Simulation summary

## Ru3NiAs6P2 (P2/m, #10)
DFT (r2SCAN) results
Re ε_r at 633 nm wavelength: 19
optical dielectric constant (imaginary part, 633 nm): 13

## NbPdAu (I4mm)
DFT (r2SCAN) results
Re ε_r at 633 nm wavelength: -11
optical dielectric constant (imaginary part, 633 nm): 18

## Sc5RuIn4 (P4/mmm)
DFT (r2SCAN) results
Re ε_r at 633 nm wavelength: 3.9
optical dielectric constant (imaginary part, 633 nm): 19

## CuAcO3 (Pm-3m, #221)
DFT (r2SCAN) results
Re ε_r at 633 nm wavelength: -3.4
optical dielectric constant (imaginary part, 633 nm): 7.3